Formula  Symmetry  Theory  Calculated min. direct gap [eV]
AlBNP  P3m1  LDA  1.306